| Compound | Symmetry | Functional | Remark | Enthalpy of formation [eV/atom] |
|---|---|---|---|---|
| Rh5Cu2GaB2 | P4/mbm, No. 127 | r2SCAN | - | -0.32 |
| Ca2LaGaN | P4/mmm, No. 123 | r2SCAN | - | -0.84 |
| TlFe2S2 | Cmcm, No. 63 | r2SCAN | - | -0.47 |
| ZrPt2S2Se4 | P3m1, No. 156 | rVV10 | - | -0.75 |
| FeSn2Ge | P42/mnm, No. 136 | r2SCAN | - | 0.26 |
| RbCo2ScBr8 | C2/m, No. 12 | r2SCAN+U+rVV10 | - | -1.26 |
| Ba3In2O5Cl2 | I4/mmm | r2SCAN | - | -2.52 |
| LiNi3Cl8 | C2/m, No. 12 | r2SCAN+U+rVV10 | - | -1.07 |
| ZrTiPt10 | C2/m | r2SCAN | - | -0.71 |
| Bi2Sb4As3Se3 | P-1, No. 2 | MACE-MPA-0 (machine-learned potential) | - | -0.06 |
| Ba3Ni6V2O8(AsO4)4 | P1, No. 1 | r2SCAN+U | - | -2.00 |
| Sn2SiGe2 | Cm, No. 8 | mBEEF | doubtful: it includes the strain energy of another functional's geometry | 0.11 |
| EuMg2Sb2 | P-3m1 | HSE06, corrected for spin-orbit coupling | - | -0.89 |
| Zr3AlO | Pm-3m | r2SCAN+rVV10 | - | -1.29 |
| Ti6IrGe2 | P-62m, No. 189 | r2SCAN | - | -0.65 |
| SrAgZnSn2 | I-4m2, No. 119 | r2SCAN | - | -0.39 |